According to DFT (PBEsol), MnAu<sub>2</sub>Al (No. 47) has a magnetic moment of 0.00 μB/formula unit.

According to r2SCAN+rVV10, CuClF (No. 59) (remark: the magnetic order is undecided) has a net moment of 0.00 μB/formula unit.

At the r2SCAN+D4 level, Ho(IO<sub>3</sub>)<sub>3</sub> (No. 148) (remark: 4f moments left out) shows a net moment of 0.00 μB/formula unit.

At the DFT (r2SCAN) level, PaTcSn (No. 189) shows a total magnetic moment per formula unit of 0.30 μB.

At the DFT (r2SCAN) level, Mg<sub>6</sub>Ni<sub>16</sub>P<sub>7</sub> (No. 225) shows a magnetic moment of 0.00 μB per formula unit.

According to AM05, Ta5VPt2 (P-4m2) has a total magnetic moment of 0.29 μB/formula unit.

At the DFT (r2SCAN) level, NaSrCoH<sub>4</sub> (No. 119) shows a magnetic moment of 0.00 μB/formula unit.

At the DFT (r2SCAN) level, YTa<sub>3</sub>S<sub>6</sub> (No. 155) shows a net moment per formula unit of 0.00 μB.

At the DFT-LDA level, Co<sub>3</sub>Ni<sub>3</sub>Cd<sub>2</sub>N<sub>2</sub> (No. 99) (remark: another spin order may be lower) shows a magnetic moment of 3.11 μB/formula unit.

According to BEEF-vdW, KEuSiS<sub>4</sub> (No. 4) has a M<sub>tot</sub> per f.u. of 6.00 Bohr magnetons.

At the v2-sregTM level, CaCoNiGe<sub>2</sub> (No. 131) (remark: another spin order may be lower) shows a total spin moment of 1.00 μB per formula unit.

According to DFT (r2SCAN), Fe<sub>6</sub>WO<sub>12</sub> (No. 148) has a total spin moment per formula unit of 0.00 μB.

According to DFT (r2SCAN), Zr<sub>2</sub>Cd<sub>3</sub> (No. 139) (remark: the magnetic order is undecided) has a magnetic moment per formula unit of 1.46 μB.

At the DFT-LDA level, half-Heusler ZrCoAs shows a net moment of 0.00 μB/formula unit.

According to DFT (r2SCAN), RhGe<sub>3</sub>AsP<sub>2</sub> (No. 8) has a M<sub>tot</sub> per f.u. of 0.00 Bohr magnetons.

According to DFT (r2SCAN), Ca<sub>3</sub>Al<sub>2</sub>As<sub>4</sub> (No. 15) has a total spin moment per formula unit of 0.00 μB.

At the DFT (r2SCAN) level, MgCu<sub>3</sub> (No. 221) shows a total magnetic moment per formula unit of 0.00 μB.

According to WC, MnGe4SSe4 (R3m) (remark: not the ground state) has a magnetic moment per formula unit of 5.0 μB.

At the r2SCAN+rVV10 level, LiBa2NpS6 (C2/m) shows a magnetic moment of 0.00 μB/formula unit.

At the revPBE level, L21 Pd<sub>2</sub>MnSn shows a total magnetic moment per formula unit of 4.2 μB.

According to r2SCAN+rVV10, EuAsO<sub>4</sub> (No. 141) (remark: the magnetic order is undecided) has a magnetic moment per formula unit of 6.0 μB.

At the DFT-LDA level, CrAu<sub>2</sub> (No. 139) shows a M<sub>tot</sub> per f.u. of 0.00 Bohr magnetons.

At the PBEsol+SOC level, LuFeNO (P4/mmm) (remark: another spin order may be lower) shows a total spin moment of 3.77 μB per formula unit.

At the optB88-vdW level, Nb<sub>4</sub>W<sub>5</sub>Co (No. 123) (remark: another spin order may be lower) shows a total spin moment per formula unit of 1.37 μB.